Calculated properties

FrLiAmO3 (francium lithium americium oxide) [Cmcm, orthorhombic] was studied in r2SCAN, where its mean Bader charge (Fr) equals 0.84 e, its mean Bader charge (Li) equals 0.88 e, its mean Bader charge (Am) equals 2.21 e and its mean Bader charge (O) equals -1.31 e.
Within r2SCAN, Ce2SnO2 (cerium tin oxide) [I4/mmm, tetragonal] is found to have a largest spin moment within a sphere of 0.71 μB.
Ba3RuO5 [Immm] was studied in r2SCAN, where its net moment equals 0.00 μB per atom.
Within r2SCAN with HSE06 band edges, Si on Ta's site in Sr3Ta6Si4O26 [P-62m] (remark: further charges may be stable) is found to have an emission width at 300 K (electron capture at charge 0) of 0.82 eV.
Within r2SCAN, intermetallic Ti2Nb6Pt [C2/m, monoclinic] is found to have an interband ε2 (0.5 eV) of 138, an interband ε2 (0.75 eV) of 80, an interband ε2 (1 eV) of 62, an interband ε2 (1.25 eV) of 48, an interband ε2 (1.5 eV) of 40 and an interband ε2 (2 eV) of 30.
Rb2HgNp3S8 (rubidium mercury neptunium sulfide) [R3m, rhombohedral] was studied in r2SCAN+rVV10, where its volume equals 32.4 Å³ per atom.
Within r2SCAN, K4Be3O5 [C2/c] is found to have a gap slope with pressure of 116 meV/GPa, a calculated gap slope with log volume of -5.54 eV, a calculated least direct gap slope with log volume of -5.59 eV and a hydrostatic bulk modulus of 47.6 GPa.
Experiment gives CuAlS2 (I-42d) a band gap of 3.5 eV (chalcopyrite, direct). chalcopyrite CuAlS2 [I-42d] (on the r2SCAN structure) was studied in B3LYP, where its calculated band gap equals 3.55 eV.
NaAs (sodium arsenide) [P2_1/c, monoclinic] was studied in r2SCAN+rVV10, where its calculated least direct gap equals 0.96 eV.
Within r2SCAN, the (01-12) surface of Ta2NiBe3 [R-3m] is found to have a work function of 4.10 eV.
intermetallic Sc4AuGa3 [P4/mmm, tetragonal] was studied in r2SCAN, where its width of hyperbolic range equals 0.00 eV and its mean interband ε2 from 800 to 2500 nm equals 39.
Tb12P3Se10 [R3, rhombohedral] was studied in r2SCAN, where its energy of formation equals -2.12 eV per atom.
Within r2SCAN, intermetallic Y6RuRh5 [Cmmm, orthorhombic] is found to have a states at the Fermi level per eV per atom of its element (Y 4d) of 0.27, a states at the Fermi level per eV per atom of its element (Ru 4d) of 0.36 and a states at the Fermi level per eV per atom of its element (Rh 4d) of 0.34.
MgS2O6F2 [P-3, trigonal] was studied in HSE06, where its electronic permittivity equals 2.11, its refractive index equals 1.45, its birefringence equals 0.045, its reflectance below the gap equals 0.034 and its electronic polarisability equals 9.23 Å³ per formula unit.
LaIr3Si2 (lanthanum iridium silicide) [Imma, orthorhombic] was studied in r2SCAN, where its shear modulus equals 110 GPa, its Young's modulus equals 280 GPa, its Poisson ratio equals 0.27, its density equals 12.8 g/cm³, its hydrostatic bulk modulus equals 207 GPa and its universal anisotropy index equals 0.19.
Within r2SCAN, Sr2YAg5S6 (strontium yttrium silver sulfide) [C2/m, monoclinic] is found to have an energy of formation of -1.22 eV per atom.
Sn2SSeTe2 [P3m1] was studied in LDA, where its density of states within about 0.2 eV of the Fermi level equals 0.560 states/eV per atom.
YIrAl [P-62m] was studied in PBEsol+SOC, where its density of states within about 0.2 eV of the Fermi level equals 0.663 states/eV per atom.
intermetallic NiAg2Zn3 [Cmmm, orthorhombic] was studied in r2SCAN, where its reflectance (450 nm) equals 51 %, its reflectance (550 nm) equals 49 %, its reflectance (633 nm) equals 65 % and its reflectance (650 nm) equals 68 %.
Within r2SCAN+rVV10, ordered In0.5Al0.5I2 [P2_1/m, monoclinic] is found to have a field gradient Vzz (In) of 2.40 ×10²¹ V/m², a field gradient's asymmetry (In) of 0.86, a quadrupole coupling size (In) of 44.8 MHz and a highest NQR line (In) of 7.00 MHz.
Within HSE06, Ga3AlN3Sb [P3m1] is found to have an energy of formation of -0.31 eV per atom.
Ir5RhSi4 (iridium rhodium silicide) [C2/m, monoclinic] ((001) plane strained biaxially by +1.2%) was studied in optB88-vdW, where its density of states within about 0.2 eV of the Fermi level equals 0.231 states/eV per atom.
La4S2TeSeH4 [C2/m, monoclinic] ((010) plane strained biaxially by -1.5%) was studied in SevenNet-0 (machine-learned potential), where its volume equals 19.2 Å³ per atom.
Within r2SCAN, intermetallic UNiGa [P-62m, hexagonal] is found to have an absorption of a small sphere in water (400 to 700 nm) of 12 μm²/μm³ and an absorption of a small sphere in water (700 to 1350 nm) of 3.5 μm²/μm³.
Within r2SCAN, Va_V^0 (next to 5 Al, 4 Co and 5 V) in intermetallic V2CoAl [I4/mmm, tetragonal] (supercell size: 32 atoms) is found to have a density of states within about 0.4 eV of the Fermi level of 0.710 states/eV per atom, a spin polarisation near the Fermi level of 2.10 % and a largest spin moment on one atom of 0.930 μB.
Within GAM, CaS3 [Aea2] (-1.5% biaxial strain in the (001) plane) is found to have an energy relative to the unstrained cell of 1.794 meV/atom and a mean in-plane stress, positive in tension of -0.772 GPa.
Ba4CoRe2O12 (barium cobalt rhenium oxide) [R-3m, rhombohedral] was studied in HSE06, where its sizes of the largest moments within atomic spheres (Co) equals 2.67 μB.
LiTlHgS2 (lithium thallium mercury sulfide) [C2/m, monoclinic] was studied in r2SCAN+rVV10, where its electron density of states mass equals 0.48 m_e, its effective density of conduction states at 300 K equals 8.4e+18 per cm³, its distance to the next conduction band equals 0.61 eV, its hole mass equals 0.87 m_e, its hole density of states mass equals 1.5 m_e and its effective density of valence states at 300 K equals 4.4e+19 per cm³.
SrNi3Si2 (strontium nickel silicide) [P6_3/mmc, hexagonal] was studied in r2SCAN, where its interband ε2 (3 eV) equals 8.1 and its interband ε2 (5 eV) equals 6.4.
Mg_Ga in hexagonal Ga2S3 [P6_1, hexagonal] (Wyckoff position 6a (0.01, 0.33, 0)) was studied in r2SCAN with HSE06 band edges, where its transition level above valence band (0/-1) equals 0.83 eV and its transition level below conduction band (0/-1) equals 2.09 eV.
AsPO5 [P212121] was studied in r2SCAN, where its bulk modulus equals 119 GPa.
alpha′-Ag3In [Pm-3m] was studied in r2SCAN, where its states at the Fermi level equals 0.29 per eV per atom.